{"compound": "cubic Sr2H3F", "space_group": "Pn-3m, no. 224", "method": "HSE06", "remark": "doubtful: it includes the strain energy of another functional's geometry", "energy relative to the composition-weighted average of SrF2 and SrH2 in their Fm-3m forms [meV/atom]": -0.092}